Computed values

With r²SCAN, we obtain for MnAgTlBr5 (C2/c) a mean spins with what they induce (Mn) of 3.99 μB.
With r²SCAN, we obtain for CuTi4Se8 (F-43m) a mean spins with what they induce (Ti) of 0.15 μB.